First-principles data

HSE06 hybrid DFT predicts that perovskite OsSrO3 (Pnma) has a calculated band gap in one spin channel of 2.28 eV.

HSE06 hybrid DFT predicts that CrEu2H6 (Fm-3m) has a calculated band gap in one spin channel of 4.47 eV.

HSE06 hybrid DFT gives Bi6AuO12 (R-3) a calculated band gap in one spin channel of 2.01 eV.

HSE06 hybrid DFT gives CuMnLa2As2O2 (P-4m2) a calculated band gap in one spin channel of 1.99 eV.

HSE06 hybrid DFT predicts that Na4Mn3PaSe8 (R-3m) has a calculated band gap in one spin channel of 2.78 eV.

HSE06 hybrid DFT gives Zr3LaBa4O12 (Im-3m) a calculated band gap in one spin channel of 5.13 eV.

HSE06 hybrid DFT predicts that NpMnNa2Te4 (P2/m) has a calculated band gap in one spin channel of 2.30 eV.

HSE06 hybrid DFT gives Mn3Cr3Te8 (R-3m) a calculated band gap in one spin channel of 2.27 eV.

HSE06 hybrid DFT predicts that ThCr2Si2-type KNi2Se2 (I4/mmm) has a calculated band gap in one spin channel of 2.57 eV.

HSE06 hybrid DFT predicts that ZnCdNaF6 (P42nm) has a calculated band gap in one spin channel of 6.99 eV.

HSE06 hybrid DFT predicts that Mn2Y2RaO7 (I4/mmm) has a calculated band gap in one spin channel of 4.17 eV.

HSE06 hybrid DFT predicts that Ti4Ag3YO12 (Im-3) has a calculated band gap in one spin channel of 2.75 eV.